DFT results

Na2Ti3O7 (disodium trititanate) (P2_1/m) / r²SCAN / rms vibrational amplitude of sodium along a single axis at T = 298 K 0.166 angstrom / rms vibrational amplitude of titanium along a single axis at T = 298 K 0.071 angstrom / rms vibrational amplitude of oxygen along a single axis at T = 298 K 0.090 angstrom